Zn5Se4S (R3m) by r²SCAN+rVV10 → net magnetic moment μ 0.00 Bohr magnetons per atom
WSTe (P3m1) by r²SCAN+rVV10 → lowest zone-center optical phonon frequency (negative if imaginary) 19.68 cm-1
RbKSe (P4_2/mmc) by evGW0@PBEsol → computed lowest direct bandgap 3.672 eV
BiVO4 (I41/a), on the lattice of InVO4 by DFT-PBEsol → lowest zone-center optical phonon frequency (negative if imaginary) 72.35 cm-1